HfTiRuRh in P4mm, #99
functional: r2SCAN
position of the reflectivity dip: 630 nm
R_min at the reflectivity dip: 46 %

La6Te3SeS2 in C2/m, #12
functional: r²SCAN+rVV10
C11: 112 GPa
C12: 40.5 GPa
C13: 54.3 GPa
C22: 113 GPa
C23: 54.4 GPa
C33: 101 GPa

Hf2Fe7 in C2/m, #12
functional: r2SCAN
calculated energy band gap: 0.00 eV

ZrSnSe4 in Pmn21, sheet, 1 layer
functional: TM
work function Φ: 5.96 eV

PdSb4 in P2_1/c, #14
functional: r²SCAN+rVV10
Pd 4d orbital occupancy per atom: 9.3
occupied Pd 4d band centre relative to EF: -3.74 eV
Sb 5s orbital occupancy per atom: 1.7
occupied Sb 5s band centre relative to EF: -9.41 eV
Sb 5p orbital occupancy per atom: 3.2
occupied Sb 5p band centre relative to EF: -3.35 eV

NiIrPt2 in R3m, #160
functional: r2SCAN
free-carrier plasma frequency: 5.84 eV
root mean square (RMS) electron velocity on the Fermi surface: 4.41 ×10⁵ m/s
figure of merit ρ0λ: 7.02 ×10⁻¹⁶ Ω m²
smallest principal plasma frequency: 3.07 eV
largest principal plasma frequency: 6.81 eV
best-axis ρλ: 5.28 ×10⁻¹⁶ Ω m²

InHf3N2 in P6_3/mmc, #194
functional: r2SCAN
average QTAIM charge of In: -0.84 e
average QTAIM charge of Hf: 1.61 e
average QTAIM charge of N: -1.99 e

RbVO2(SO4)·3H2O in P2_1, #4
functional: HSE06
high-frequency dielectric constant: 2.52
optical index n: 1.59
double refraction: 0.064
normal-incidence reflectance below the band gap: 0.051
electronic contribution to the polarizability: 15.7 Å³ per formula unit

ordered In0.5Ga0.25Al0.25Te in C2, #5
functional: HSE06 with spin–orbit coupling
intrinsic electrical conductivity in the most conductive direction divided by the relaxation time at 600 K: 0.034 ×10¹⁸ per Ω m s
intrinsic electrical conductivity in the most conductive direction divided by the relaxation time at 900 K: 0.64 ×10¹⁸ per Ω m s
σ/τ (no doping, second principal direction, T = 600 K): 0.0084 ×10¹⁸ per Ω m s
σ/τ (no doping, second principal direction, T = 900 K): 0.15 ×10¹⁸ per Ω m s
σ3/τ (undoped, 600 K): 0.0072 ×10¹⁸ per Ω m s
σ3/τ (undoped, 900 K): 0.13 ×10¹⁸ per Ω m s

In2AlP3 in Pm, Ge substituting for Al (site 2 of 2), 1 in 4
functional: r2SCAN
lattice constant a: 7.056 Å
b lattice parameter: 4.108 Å
lattice parameter c: 9.959 Å
mean dopant–neighbour distance over the 4 closest atoms: 2.451 Å
relative change in mean atomic volume: 0.807 %

Lu2Te3 (lutetium sesquitelluride) in Fddd, #70, (001) facet, 12.6 Å thick
functional: PBEsol
surface electron affinity χ: 4.04 eV

HoMoB4 in Pbam, #55
functional: r2SCAN
rms displacement of Ho along the a axis at 298 K: 0.053 Å
rms displacement of Ho along the b axis at 298 K: 0.053 Å
u_rms,∥c(Ho, 298 K): 0.051 Å
rms displacement of Mo along the a axis at 298 K: 0.043 Å
rms displacement of Mo along the b axis at 298 K: 0.042 Å
u_rms,∥c(Mo, 298 K): 0.044 Å

Rb2SnCl6 in Fm-3m, (110) surface, ending in 2 Cl over Rb2SnCl2, from the bulk band edges
functional: HSE06
surface ionization potential (IP): 8.28 eV

VCoGa in P-62m, #189
functional: r2SCAN
Ga 4p orbital occupancy per atom: 2.6
occupied Ga 4p band centre relative to EF: -3.88 eV

AgCuZnF6 in P-31c
functional: r²SCAN and HSE06
vibrational frequency with the highest IR intensity: 360 1/cm
infrared intensity IIR of the strongest IR-active phonon: 1156 km/mol
total integrated IR intensity: 2486 km/mol
highest polar longitudinal optical phonon frequency: 486 1/cm

Rb2Mg2BiSb in P4mm, #99
functional: r²SCAN+rVV10
E_hull: 1 meV per atom
atomisation energy per atom: 2.45 eV atom⁻¹
volumetric mass density: 4.44 g/cm3
E_form (SOC): -0.663 eV atom⁻¹